{"compound": "C9H8O", "space_group": "P21/c", "method": "r2SCAN+rVV10", "electron effective mass along the b axis [m₀]": 6.0, "electron m* at 4° relative to the a–b plane normal [m₀]": 6.0, "electron m* at 4° relative to the a axis [m₀]": 8.6}
{"compound": "BaZnP14", "space_group": "Pnma", "method": "r²SCAN", "electron effective mass along the b axis [m₀]": 0.53, "electron m* (∥ c) [m₀]": 0.77, "effective electron mass in the a direction [m₀]": 5.6}
{"compound": "Li2GeSe3", "space_group": "Cc", "method": "r²SCAN", "conduction-band effective mass at 14° from the c axis [m₀]": 0.26, "me* at 14° from the (100) plane normal [m₀]": 0.92, "electron effective mass along the b axis [m₀]": 3.9}
{"compound": "tetragonal Bi3O4Cl", "space_group": "P4/mmm, tetragonal", "method": "r²SCAN", "in-plane electron effective mass m*ab [m₀]": 0.25, "electron m* (∥ c) [m₀]": 0.71}